DFT results

| Compound | Space group | Functional | Result |
|---|---|---|---|
| Co4Al3GaGe4 | I4mm | PET-OMat-S (machine-learned potential) | volume of the unit cell 345.4 Å³; number of formula units Z 2; volume per atom 14.39 Å³ |
| zirconium(IV) silicate | R-3m | MACE-MPA-0 (machine-learned potential) | volume of the unit cell (hexagonal axes, Z = 3) 174.3 Å³ |
| Y<sub>2</sub>O<sub>2</sub>(O<sub>2</sub>) | C2/m | HSE06 | volume of the unit cell (12 atoms) 153.7 Å³ |
| B1 lutetium monotelluride | - | PBE | volume of the unit cell (8 atoms) 220.6 Å³ |
| SiGe | P3m1 | PW91 | volume of the unit cell 221.1 Å³; number of formula units Z 5; volume per atom 22.11 Å³ |
| Ti-Cu-Al compound Ti<sub>2</sub>CuAl | Pmmm | LDA | volume of the unit cell 57.03 Å³; number of atoms in the cell 4 |
| Zr3C2As2 | P63/mmc | r²SCAN | volume of the unit cell 228.5 Å³; number of atoms in the cell 14 |
| Cd-Zn compound Cd<sub>3</sub>Zn | Pm-3m | PBEsol | volume of the unit cell 76.72 Å³; number of formula units Z 1; volume per atom 19.18 Å³ |
| AlTiS3 | P2/c | r²SCAN+rVV10 | volume of the unit cell (Z = 4) 392.2 Å³ |
| In<sub>3</sub>PAsSb | P3m1 | PET-OMat-S (machine-learned potential) | volume of the unit cell (6 atoms) 184.7 Å³; volume per atom 30.79 Å³ |
| manganese nickel palladium oxide MnNiPdO<sub>6</sub> | P312 | r²SCAN+rVV10 | volume of the unit cell (9 atoms) 94.13 Å³; volume per atom 10.46 Å³ |
| gallium aluminum phosphide GaAl<sub>2</sub>P<sub>3</sub> | C222<sub>1</sub> | GFN1-xTB (tight binding) | volume of the unit cell (Z = 4) 522.1 Å³; volume per atom 21.75 Å³ |
| Zr-Ni-Ga compound Zr<sub>4</sub>NiGa | P4/mcc | PET-OMat-S (machine-learned potential) | volume of the unit cell 233.2 Å³; number of atoms in the cell 12 |
| Co-Cu-Al compound CoCu<sub>3</sub>Al<sub>4</sub> | P4/mmm | PBEsol | volume of the unit cell (8 atoms) 99.99 Å³ |
| Hg<sub>2</sub>SeTe | P3m1 | PBE | volume of the unit cell 135.6 Å³; number of formula units Z 1; volume per atom 33.91 Å³ |
| Sb2O2ClF | Pc | r²SCAN+rVV10 | volume of the unit cell (12 atoms) 238.8 Å³ |
| Co-Pt-Ni compound CoPtNi | P3m1 | PBEsol | volume of the unit cell (3 atoms) 36.88 Å³ |
| neptunium cobalt carbide NpCoC<sub>2</sub> | P4/nmm | r²SCAN | volume of the unit cell (8 atoms) 91.12 Å³ |
| Ba<sub>2</sub>Pb<sub>2</sub>YCu<sub>3</sub>O<sub>8</sub> | P222<sub>1</sub> | r²SCAN | volume of the unit cell 488.3 Å³; number of atoms in the cell 32 |
| ScHfRu2 | Fm-3m | r²SCAN | volume of the unit cell 264.0 Å³; number of atoms in the cell 16; volume per atom 16.50 Å³ |
| Sc-Mg-Pt compound Sc<sub>2</sub>MgPt<sub>9</sub> | P4/mmm | r²SCAN | volume of the unit cell (12 atoms) 186.5 Å³; volume per atom 15.54 Å³ |
| W2RuNi | Pmm2 | PET-OMat-S (machine-learned potential) | volume of the unit cell (Z = 1) 57.07 Å³ |
| MgAg6Al | P4/mmm | r²SCAN | volume of the unit cell (Z = 1) 136.3 Å³; volume per atom 17.04 Å³ |
| Sc<sub>2</sub>H<sub>2</sub>O<sub>2</sub>SeS | Pm | r²SCAN | volume of the unit cell (Z = 1) 122.7 Å³; volume per atom 15.34 Å³ |